According to DFT (r2SCAN), Sr$_4$RuO$_6$ [R$\bar{3}$c] (remark: without LO-TO splitting) has a highest zone-center phonon of 581 cm⁻¹.
At the hybrid DFT (HSE06) level, Ag$_2$AsO$_4$ [Fddd] shows a sizes of the largest moments within atomic spheres (Ag) of 0.27 μB and a sizes of the largest moments within atomic spheres (O) of 0.11 μB.
According to DFT (LDA), CuFeBi [P4/nmm] has a volume of 16.1 Å³ per atom.
According to DFT (r2SCAN), Mg$_4$PtRh [Cmmm] has a formation energy of -0.57 eV per atom.